DFT results

When rhombohedral InBGaAl2As5 in R3m is calculated with GFN1-xTB (tight binding), the volume of the conventional unit cell (hexagonal axes) is 634.2 Å³ and the number of formula units Z is 3. We ran r2SCAN+rVV10 on trigonal NaCuCdS2 in P3m1 and found that its unit cell volume (5 atoms) is 98.30 Å³ and its volume per atom is 19.66 Å³. When hexagonal RbAcS2 in P6_3/mmc is calculated with HSE06, the conventional cell volume (16 atoms) is 528.2 Å³ and the volume per atom is 33.01 Å³. When triclinic Cr4Sb2P3 in P-1 is calculated with r2SCAN+rVV10, the unit cell volume (Z = 4) is 632.5 Å³ and the volume per atom is 17.57 Å³. We ran r2SCAN+SOC on trigonal Hf2ZrCN2 in P3m1 and found that its unit cell volume (6 atoms) is 72.53 Å³. We ran r2SCAN on orthorhombic Cu3Mn5O12 in Immm and found that its unit-cell volume (Z = 2) is 367.6 Å³. When trigonal In2Ti9N8 in P-3m1 is calculated with PBEsol, the unit-cell volume is 208.2 Å³ and the number of formula units Z is 1. When hexagonal SrIn2 in P6/mmm is calculated with LDA, the unit cell volume (Z = 1) is 82.17 Å³. When SrIn6Sn5 in Immm is calculated with r2SCAN, the cell volume is 665.5 Å³ and the number of formula units Z is 2. When pyrochlore Lu2Ge2O7 in Fd-3m is calculated with r2SCAN, the cell volume (Z = 8) is 945.1 Å³. We ran LDA on LuOsH6 in R-3m and found that its cell volume V (hexagonal axes) is 179.9 Å³ and its number of atoms in the cell is 24. When Hf5Sc3In in Fmm2 is calculated with r2SCAN-L, the volume of the conventional unit cell is 812.3 Å³, the number of atoms in the cell is 36 and the volume per atom is 22.56 Å³. We ran EAM (force field) on monoclinic CoPd3 in C2/m and found that its volume of the unit cell (Z = 2) is 111.9 Å³. We ran MACE-MPA-0 (machine-learned potential) on orthorhombic Pd2GeSi in Pmc2_1 and found that its cell volume V is 124.2 Å³, its number of formula units Z is 2 and its volume per atom is 15.52 Å³. When Y6In3O2 in I4/mmm is calculated with HISS, the unit cell volume is 541.5 Å³ and the number of formula units Z is 2. When rhombohedral Fe4GeSi3 in R3 is calculated with PBE, the volume of the unit cell (hexagonal axes) is 273.4 Å³, the number of formula units Z is 3 and the volume per atom is 11.39 Å³. When tetragonal NaAgCl2 in P4/mmm is calculated with PBEsol, the cell volume V (Z = 1) is 83.11 Å³. We ran r2SCANh on triclinic PbCu16In8B7Se31Cl in P1 and found that its volume of the unit cell is 1351 Å³, its number of formula units Z is 1 and its volume per atom is 21.11 Å³. We ran optB88-vdW on orthorhombic SiS2 in Ibam and found that its unit-cell volume is 292.8 Å³ and its number of atoms in the cell is 12. When tetragonal Sc3In2Al in P4/mmm is calculated with rMS-RPBEl, the unit cell volume is 130.5 Å³, the number of formula units Z is 1 and the volume per atom is 21.75 Å³. We ran r2SCAN on tetragonal V3Mn4Fe in P4/mmm and found that its unit cell volume is 104.6 Å³ and its number of formula units Z is 1. We ran PBE+D3 on CsCu2I3 in Cmcm and found that its cell volume V (24 atoms) is 807.8 Å³. We ran r2SCAN on orthorhombic GaInAsSb in Pmm2 and found that its unit cell volume is 114.8 Å³, its number of formula units Z is 1 and its volume per atom is 28.71 Å³. We ran r2SCAN+rVV10 on rhombohedral Be11CP6 in R3 and found that its cell volume V (hexagonal axes, Z = 3) is 651.2 Å³. We ran r2SCAN+rVV10 on Tm2TeO6 in P-31m and found that its unit cell volume is 131.1 Å³ and its number of atoms in the cell is 9. When CsCo2P2 in I4/mmm is calculated with r2SCAN, the volume of the unit cell (Z = 2) is 196.6 Å³ and the volume per atom is 19.66 Å³. When Ta6As5P in P-62m is calculated with MS0, the cell volume is 201.0 Å³ and the number of formula units Z is 1. We ran r2SCAN on monoclinic K2CoBr4 in P2_1/m and found that its unit cell volume (14 atoms) is 466.8 Å³. We ran r2SCAN+rVV10 on Na4I3Br in P2/c and found that its unit cell volume (16 atoms) is 495.5 Å³. When monoclinic ordered Hf0.5Ti0.5O2 in P2_1 is calculated with CHGNet 0.3.0 (machine-learned potential) (remark: doubtful: it relaxed to a cell whose proportions differ from the given one's by over 8%), the cell volume V (12 atoms) is 137.8 Å³. When tetragonal GaAl2PAs2 in I-4m2 is calculated with r2SCAN, the unit cell volume (12 atoms) is 264.0 Å³. We ran OFR2 on cubic Ta3Os in Pm-3n and found that its volume of the unit cell is 134.3 Å³ and its number of formula units Z is 2.